First-principles data

C₁₀H₁₈Cl₄CuN₄ [P1̄] by r2SCAN+rVV10 → C 2p orbital occupancy per atom 2.9, C 2p-band center vs. VBM (occupied states) -4.96 eV, Cl 3p orbital occupancy per atom 5.6, Cl 3p-band center vs. VBM (occupied states) -1.58 eV
BaIrF₆ (barium hexafluoroiridate(IV)) [R3̄] by DFT (r2SCAN) → Ba 5p orbital occupancy per atom 6.0, Ba 5p-band center vs. VBM (occupied states) -11.47 eV, Ir 5d orbital occupancy per atom 6.4, Ir 5d-band center vs. VBM (occupied states) -3.31 eV, F 2p orbital occupancy per atom 5.6, F 2p-band center vs. VBM (occupied states) -4.56 eV